Computed values

Ba₂PtH₆ in Cmce, #64 by HSE06 -> computed smallest direct gap 2.73 eV, computed band gap including spin-orbit coupling 2.62 eV, computed SOC-corrected minimum direct gap 2.63 eV
CsCaPuBr₆ in P3̄1c, #163 by r²SCAN+rVV10 -> valence-band separation Ev1 − Ev2 within the VBM spin channel 0.00 eV, depth of the opposite-spin valence-band top below the VBM 1.89 eV
TlCrBrCl₂ in P4/mmm, #123 by HSE06 -> computed VBM–CBM gap 0.00 eV
(112̄0)-oriented MgCrF₆ surface in P312, #149, t_film = 12.0 Å by r²SCAN -> net spin moment 0.25 μ_B/atom